compound & space group & system & functional & remark & result & expt. \\
\hline
ScNiAu2 & I-4m2 & - & r2SCAN & - & σ_abs/V for a small spherical nanoparticle in water at λ = 400–700 nm 12 μm²/μm³; σ_abs/V for a small spherical nanoparticle in water at λ = 700–1350 nm 3.6 μm²/μm³ & - \\
GaBa₅Si₂ & I4/mcm, tetragonal & - & r2SCAN & - & logarithmic volume derivative of the magnetic moment 0.97 & - \\
GaPOSeS2 & P1 & - & PBEsol & doubtful & m_h* (harmonic average over directions) 1.224 mₑ & - \\
AlPSe₄ & P4̄2c, tetragonal & electrons as charge carriers & r2SCAN+SOC & - & highest power factor normalised by the relaxation time at room temperature 3.7 ×10¹⁰ W/(m K² s); highest power factor normalised by the relaxation time at 600 K 8.9 ×10¹⁰ W/(m K² s); highest power factor normalised by the relaxation time at 900 K 12 ×10¹⁰ W/(m K² s) & - \\
Ba₂MgWO₆(100) with a Cu₂ZnSnSe₄(100) overlayer & - & - & r2SCAN+rVV10 with HSE06 band edges & - & valence band lineup (Cu₂ZnSnSe₄ measured from Ba₂MgWO₆) 2.13 eV; conduction band lineup (Cu₂ZnSnSe₄ measured from Ba₂MgWO₆) -1.40 eV & - \\
beta-quartz SiO₂ & - & - & HSE06 & - & calculated E_gap 7.50 eV & SiO2 (phase not stated): band gap 9.0 eV (indirect) \\
InLaCa₂S₄ & P2/m, monoclinic & ε_biax = +2.4% in the (001) plane, all other strains zero & mBJ & - & calculated E_gap 0.51 eV & - \\
UK₂F₆ & P6̄2m, hexagonal & temp. 300 K & r2SCAN+U & - & phononic part of the thermal conductivity 2.1 W/(m K); monoisotopic lattice thermal conductivity 2.1 W/(m K); lattice thermal conductivity at a grain size of 100 nm 1.8 W/(m K); lattice heat diffusivity 0.87 mm²/s; isochoric heat capacity Cv 2.42 MJ/(m³ K); heat-capacity-weighted phonon–phonon linewidth in per cent of frequency 4.8 & - \\
Al on an AlAs(001) substrate & - & - & r2SCAN & - & interfacial energy per unit area (γ_int) 0.973 J/m^2 & - \\
MAX-phase AlTi₂N & - & - & CHGNet 0.3.0 (machine-learned potential) & - & lowest ω_opt(Γ) (< 0 if imaginary) 42.01 1/cm & - \\
AuBiAgSe₃ & P2₁/m, monoclinic & - & r2SCAN+rVV10 & - & real part of the relative permittivity at 633 nm 12; ε″(633 nm) 8.8 & - \\
Zn₄RhCa & Pmma, orthorhombic & - & r2SCAN & - & maximum ρλ over the transport axes 29.0 ×10⁻¹⁶ Ω m² & - \\